Fr₂CuI₄ (space group P2₁/m) by r2SCAN+rVV10 -> absolute local spin moment on Cu including SOC 0.22 μB
NiIrPt₂ (space group Cmmm) by DFT-r2SCAN -> absolute local spin moment on Ni including SOC 1.07 μB, absolute local spin moment on Ir including SOC 0.21 μB, absolute local spin moment on Pt including SOC 0.16 μB, net spin magnetisation including spin-orbit coupling 1.53 μB per formula unit
Y₂MnPt₇P₃ (space group I4̄m2) by DFT-r2SCAN -> absolute local spin moment on Mn including SOC 4.31 μB
Sc₂VPt₉ (space group P4/mmm) by DFT-r2SCAN -> absolute local spin moment on V including SOC 1.33 μB, net spin magnetisation including spin-orbit coupling 0.75 μB per formula unit
Cs₂PuCl₄F₂ (space group C2/m) by r2SCAN+U -> absolute local spin moment on Pu including SOC 3.31 μB, net spin magnetisation including spin-orbit coupling 3.86 μB per formula unit
EuPd2Sn2 (space group P4/nmm) by DFT-r2SCAN -> absolute local spin moment on Eu including SOC 6.81 μB
Na₂LiPuCl₆ (space group R3) by r2SCAN+rVV10 -> absolute local spin moment on Pu including SOC 4.53 μB, net spin magnetisation including spin-orbit coupling 4.85 μB per formula unit
Sr2MnPd3Sn4 (space group P-4m2) by DFT-r2SCAN -> absolute local spin moment on Mn including SOC 4.02 μB